Formula; Symmetry; Theory; Remark; Result
zincblende SiGe; -; MS2; -; "unit cell volume 171.2 Å³; number of formula units Z 4"
AuNaTe; #186; PET-MAD-S 1.6 (machine-learned potential); doubtful; "cell volume V (Z = 2) 160.9 Å³; volume per atom 26.81 Å³"
ZnTi3; #223; DFT-HSE06; -; "volume of the conventional unit cell 128.8 Å³; number of formula units Z 2"
BeCo3Si2; #19; DFT-r2SCAN; -; unit cell volume (24 atoms) 243.4 Å³
WHfO5; #107; vdW-DF-cx; -; "volume of the conventional unit cell 270.6 Å³; number of atoms in the cell 14; volume per atom 19.33 Å³"
YRhGaSb3; P4/nmm; r²SCAN+rVV10; -; "volume of the unit cell (12 atoms) 285.4 Å³; volume per atom 23.78 Å³"
WNb2Si3C6; #156; DFT-PBEsol; -; "volume of the conventional unit cell 143.1 Å³; number of formula units Z 1; volume per atom 11.93 Å³"
SnAl2BeN4; #121; DFT-r2SCAN; -; unit cell volume (Z = 2) 171.5 Å³